First-principles data

rhombohedral Sc₂CuO (space group R3m, no. 160) (+3% biaxial strain in the (0001) plane) was studied in r2SCAN (remark: without LO-TO splitting), where its highest zone-center phonon frequency equals 326 cm⁻¹. Within LDA, cubic AlWTaTi (space group F4̄3m, no. 216) (remark: without LO-TO splitting) is found to have a highest zone-center phonon frequency of 328 cm⁻¹. rhombohedral ZrP₂Se₆ (space group R3, no. 146) was studied in r²SCAN+rVV10 (remark: without LO-TO splitting), where its highest zone-center phonon frequency equals 498 cm⁻¹. MgAgCu2 (space group P4/mmm) was studied in LDA (remark: without LO-TO splitting), where its highest zone-center phonon frequency equals 310 cm⁻¹. cubic AlHfSr₂O₆ (space group Fm3̄m, no. 225) was studied in HSE06 (remark: without LO-TO splitting), where its highest zone-center phonon frequency equals 813 cm⁻¹. Within r2SCAN, monoclinic CaYO₄ (space group Cm, no. 8) (remark: without LO-TO splitting) is found to have a highest zone-center phonon frequency of 1198 cm⁻¹. Within MACE-MPA-0+D3(BJ) (machine-learned potential), rhombohedral CuSiBiS (space group R3m, no. 160) (remark: without LO-TO splitting) is found to have a highest zone-center phonon frequency of 432 cm⁻¹. Within PBEsol, monoclinic GaAlTe₃ (space group Cc, no. 9) (+2% biaxial strain in the (100) plane) (remark: without LO-TO splitting) is found to have a highest zone-center phonon frequency of 327 cm⁻¹. Within r2SCAN, B19 IrMo (space group Pmma, no. 51) (-2% biaxial strain in the (001) plane) (remark: without LO-TO splitting) is found to have a highest zone-center phonon frequency of 225 cm⁻¹. rhombohedral TiLaP₂ (space group R3̄m, no. 166) was studied in PBEsol (remark: without LO-TO splitting), where its highest zone-center phonon frequency equals 328 cm⁻¹. Within HSE06+D3, Ti3SeO5 (space group P31m) (remark: without LO-TO splitting) is found to have a highest zone-center phonon frequency of 653 cm⁻¹. monoclinic YBaBS₄ (space group C2/m, no. 12) was studied in PBEsol (remark: without LO-TO splitting), where its highest zone-center phonon frequency equals 890 cm⁻¹. Within PET-OMat-S (machine-learned potential), tetragonal AgPtW (space group P4/nmm, no. 129) (+1.2% biaxial strain in the (001) plane) (remark: without LO-TO splitting) is found to have a highest zone-center phonon frequency of 199 cm⁻¹. Within r2SCAN, tetragonal PdPbF₄ (space group I4/mcm, no. 140) (remark: without LO-TO splitting) is found to have a highest zone-center phonon frequency of 495 cm⁻¹. tetragonal Pd₂SrSiP (space group I4mm, no. 107) was studied in r2SCAN (remark: without LO-TO splitting), where its highest zone-center phonon frequency equals 351 cm⁻¹. Within r2SCAN, monoclinic GaCaSrGeN (space group P2₁/m, no. 11) (remark: without LO-TO splitting) is found to have a highest zone-center phonon frequency of 654 cm⁻¹. tetragonal GaBiO₂S (space group P4mm, no. 99) was studied in LDA (remark: without LO-TO splitting), where its highest zone-center phonon frequency equals 528 cm⁻¹. Within PBEsol, orthorhombic ordered Sc₀.₅Al₀.₅N (space group Cmmm, no. 65) (remark: without LO-TO splitting) is found to have a highest zone-center phonon frequency of 673 cm⁻¹. tetragonal TaBa₂O₄ (space group I4/mmm, no. 139) (at 4 GPa) was studied in SevenNet-0 (machine-learned potential) (remark: without LO-TO splitting), where its highest zone-center phonon frequency equals 508 cm⁻¹. rhombohedral NaBS₂ (space group R3̄c, no. 167) was studied in r2SCAN (remark: without LO-TO splitting), where its highest zone-center phonon frequency equals 968 cm⁻¹. tetragonal AgVZr (space group P4/nmm, no. 129) was studied in PET-OMAD-S (machine-learned potential) (remark: without LO-TO splitting), where its highest zone-center phonon frequency equals 266 cm⁻¹. Within HISS, AgCuCl6 (space group R-3) (remark: without LO-TO splitting) is found to have a highest zone-center phonon frequency of 306 cm⁻¹. Dion–Jacobson phase Nb₃Sr₂CsO₁₀ was studied in r2SCAN (remark: without LO-TO splitting), where its highest zone-center phonon frequency equals 944 cm⁻¹. monoclinic AlRhBr₆ (space group C2, no. 5) was studied in LDA (remark: without LO-TO splitting), where its highest zone-center phonon frequency equals 326 cm⁻¹.